Simulation summary

Calculations on barium nickelate (BaNiO3) (Pnma) (temperature: 300) with r²SCAN yield a lattice thermal conductivity along c at 300 K by the Boltzmann equation in r2SCAN of 3.29 W/(m K).